{"compound": "ordered Ga₀.₂Al₀.₈N", "space_group": "Imm2", "method": "BEEF-vdW", "unit cell volume [Å³]": 218.1, "number of atoms in the cell": 20}
{"compound": "Pa₅Ni₄In", "space_group": "P4/m", "method": "r²SCAN", "unit cell volume (Z = 1) [Å³]": 192.6, "volume per atom [Å³]": 19.26}
{"compound": "Ga₅Al₃P₅As₃", "space_group": "Pm", "method": "PET-OMat-S (machine-learned potential)", "unit cell volume [Å³]": 357.0, "number of formula units Z": 1}
{"compound": "CdZn3Si2O8", "space_group": "R-3m", "method": "r²SCAN", "unit cell volume (hexagonal axes) [Å³]": 428.0, "number of formula units Z": 3, "volume per atom [Å³]": 10.19}
{"compound": "Sc₅Co₄Sb", "space_group": "P4/mmm", "method": "GGA-PBEsol", "unit cell volume (10 atoms) [Å³]": 161.7, "volume per atom [Å³]": 16.17}
{"compound": "Y₂Sc₃Sn₄", "space_group": "P2₁/c", "method": "r²SCAN", "unit cell volume (18 atoms) [Å³]": 453.6}
{"compound": "HfFeRhIn", "space_group": "F4̄3m", "method": "SCAN", "unit cell volume [Å³]": 249.5, "number of atoms in the cell": 16}
{"compound": "YScO₄", "space_group": "Cm", "method": "DFT-LDA", "unit cell volume [Å³]": 133.5, "number of formula units Z": 2}
{"compound": "Fe₃Si", "space_group": "Fm3̄m", "method": "MACE-MPA-0 (machine-learned potential)", "unit cell volume (16 atoms) [Å³]": 179.2}
{"compound": "PbGe₄S₂Se₃", "space_group": "R3m", "method": "GGA-PBEsol", "unit cell volume (hexagonal axes, 30 atoms) [Å³]": 659.6}
{"compound": "1T-ZrTe₂", "method": "BEEF-vdW", "unit cell volume (3 atoms) [Å³]": 96.36}
{"compound": "MnGaPo₂", "space_group": "P2₁/m", "method": "r²SCAN", "unit cell volume (Z = 4) [Å³]": 544.2, "volume per atom [Å³]": 34.01}
{"compound": "GaAlP2", "space_group": "P-4m2", "method": "PBE+D3(BJ)", "unit cell volume [Å³]": 161.6, "number of formula units Z": 2, "volume per atom [Å³]": 20.20}
{"compound": "La₂CuAg", "space_group": "R3m", "method": "GGA-PBEsol", "unit cell volume (hexagonal axes, Z = 3) [Å³]": 336.1}
{"compound": "La₄Ga₂O₉ cuspidine", "method": "r²SCAN", "unit cell volume (Z = 4) [Å³]": 980.4, "volume per atom [Å³]": 16.34}
{"compound": "Rh₄Cu", "space_group": "I4/mmm", "method": "GGA-PBEsol", "unit cell volume (10 atoms) [Å³]": 131.4}
{"compound": "BeAlB", "space_group": "P-6m2", "method": "r²SCAN", "unit cell volume [Å³]": 28.80, "number of formula units Z": 1}
{"compound": "MgVGe", "space_group": "P4/nmm", "method": "r²SCAN", "unit cell volume (Z = 2) [Å³]": 102.0}
{"compound": "Cu2WO4", "space_group": "P-1", "method": "HSE", "unit cell volume [Å³]": 382.2, "number of atoms in the cell": 28, "volume per atom [Å³]": 13.65}
{"compound": "ordered Ta₀.₅Nb₀.₅Se₄", "space_group": "P422", "method": "GGA-PBEsol", "unit cell volume [Å³]": 219.9, "number of atoms in the cell": 10, "volume per atom [Å³]": 21.99}
{"compound": "CdHg3Se2S2", "space_group": "Cmm2", "method": "r²SCAN", "unit cell volume [Å³]": 443.3, "number of formula units Z": 2, "volume per atom [Å³]": 27.71}
{"compound": "Hf₂ZrW₃N₆", "space_group": "P3", "method": "GGA-PBE", "unit cell volume (Z = 1) [Å³]": 140.9}
{"compound": "Zr4TiV3As4", "space_group": "C2/m", "method": "PET-MAD-S 1.6 (machine-learned potential)", "unit cell volume [Å³]": 407.9, "number of atoms in the cell": 24, "volume per atom [Å³]": 16.99}
{"compound": "KTaO3", "space_group": "Pm-3m", "method": "r²SCAN", "unit cell volume (5 atoms) [Å³]": 63.53}
{"compound": "YAgCuZn", "space_group": "F-43m", "method": "GGA-PBEsol", "unit cell volume (Z = 4) [Å³]": 281.5}
{"compound": "BaCa₂P₂", "space_group": "P3̄m1", "method": "DFT-LDA", "unit cell volume (Z = 1) [Å³]": 145.2, "volume per atom [Å³]": 29.04}
{"compound": "Li4Tl2Al2Se3S5", "space_group": "P1", "method": "GGA-PBEsol", "unit cell volume (16 atoms) [Å³]": 363.5, "volume per atom [Å³]": 22.72}
{"compound": "La₄AlGe₃", "space_group": "Pmm2", "method": "r²SCAN", "unit cell volume (8 atoms) [Å³]": 221.0}
{"compound": "CrB-type VB", "space_group": "Cmcm", "method": "GGA-PBEsol", "unit cell volume [Å³]": 70.92, "number of atoms in the cell": 8}
{"compound": "BaCuO₂", "space_group": "Cmcm", "method": "r²SCAN+U", "unit cell volume [Å³]": 263.8, "number of formula units Z": 4}
{"compound": "Al₂In₄SbPAs₄", "space_group": "Cm", "method": "r²SCAN+rVV10", "unit cell volume (24 atoms) [Å³]": 641.2}
{"compound": "CrIr₃", "space_group": "Pm3̄m", "method": "PET-OMat-S (machine-learned potential)", "unit cell volume (4 atoms) [Å³]": 55.65}